First-principles data

r2SCAN+U gives nickel tungstate (space group C2/m) an isochoric specific heat capacity (298 K) of 0.361 kJ/(kg K). r2SCAN+rVV10 predicts that C8H10K2N2Zn (space group C2/c) has an isochoric specific heat capacity (298 K) of 1.22 kJ/(kg K). r²SCAN predicts that layered antiperovskite Li7O2Br3 has an isochoric specific heat capacity (298 K) of 0.787 kJ/(kg K). r²SCAN predicts that LaSnSbO6 (space group P312) has an isochoric specific heat capacity (298 K) of 0.359 kJ/(kg K). r2SCAN+U gives CrMoO3 (space group R-3) an isochoric specific heat capacity (298 K) of 0.467 kJ/(kg K). r²SCAN predicts that Ca3InN3 (space group Cmcm) has an isochoric specific heat capacity (298 K) of 0.531 kJ/(kg K). r2SCAN+rVV10 predicts that vanadyl arsenate (space group P21/c) has an isochoric specific heat capacity (298 K) of 0.588 kJ/(kg K). r²SCAN predicts that InAl4S7 (space group Pmn21) has an isochoric specific heat capacity (298 K) of 0.570 kJ/(kg K). r²SCAN predicts that La3FeGaS7 (space group P63) has an isochoric specific heat capacity (298 K) of 0.361 kJ/(kg K). r2SCAN+rVV10 gives Tl2B2Se7 (space group C2/c) an isochoric specific heat capacity (298 K) of 0.246 kJ/(kg K).